First-principles data

## BiLiTe2 in R-3m, temperature: 300
self-consistent phonons (a learned potential corrected by PBEsol, on DFT's structure as the potential relaxed it when warm) results
SCPH phonon free energy at 300 K using a machine-learned potential corrected to PBEsol: -62.0 meV per atom
vibrational entropy at 300 K (SCPH, PBEsol-corrected ML potential): 182.0 J/(mol K)
temperature above which SCPH gives no imaginary phonon modes (PBEsol-corrected potential): 0.0 K

## MgNaAs in P4/nmm, temperature: 300
self-consistent phonons (a learned potential corrected by PBEsol, on DFT's structure as the potential relaxed it when warm) results
SCPH phonon free energy at 300 K using a machine-learned potential corrected to PBEsol: -23.8 meV per atom
vibrational entropy at 300 K (SCPH, PBEsol-corrected ML potential): 102.3 J/(mol K)
temperature above which SCPH gives no imaginary phonon modes (PBEsol-corrected potential): 0.0 K

## CsCd4P3 in P4/mmm, temperature: 300
self-consistent phonons (a learned potential corrected by PBEsol, on DFT's structure as the potential relaxed it when warm) results
SCPH phonon free energy at 300 K using a machine-learned potential corrected to PBEsol: -50.3 meV per atom
vibrational entropy at 300 K (SCPH, PBEsol-corrected ML potential): 337.6 J/(mol K)
temperature above which SCPH gives no imaginary phonon modes (PBEsol-corrected potential): 0.0 K